Calculations on CdAsP (I212121) (temperature: 600, bands: hse06, carriers: holes, doping: 19) with AMSET without the carriers' screening of phonons (r2SCAN's bands fitted to HSE06's, with spin-orbit coupling) yield a Seebeck coefficient with 10¹⁹ holes per cm³ at 600 K by AMSET of 415 μV/K, a peak power factor with holes at 600 K by AMSET of 26.3 μW/(cm K²), a peak power factor with holes at 600 K by AMSET along the best axis of 38.4 μW/(cm K²), a ratio of the best axis's peak power factor with holes at 600 K by AMSET to the worst axis's at that doping of 2.5 and a peak figure of merit with holes at 600 K for an assumed lattice of 0.91.

With AMSET without the carriers' screening of phonons (r2SCAN's bands fitted to HSE06's, with spin-orbit coupling), we obtain for CuCd₂AlS₄ (I4̄, tetragonal) (temperature: 600, bands: hse06, carriers: holes, doping: 19) a Seebeck coefficient with 10¹⁹ holes per cm³ at 600 K by AMSET of 524 μV/K, a peak power factor with holes at 600 K by AMSET of 10.3 μW/(cm K²), a peak power factor with holes at 600 K by AMSET along the best axis of 10.6 μW/(cm K²), a ratio of the best axis's peak power factor with holes at 600 K by AMSET to the worst axis's at that doping of 1.1 and a peak figure of merit with holes at 600 K for an assumed lattice of 0.47.